r2SCAN run on Co2N [Pnnm], (100) surface, ending in half a plane of N over Co finished: surface energy = 1.55 J/m2
r2SCAN run on RbHf2TaN4 [P63mc], (0001) slab finished: surface energy = 0.15 J/m2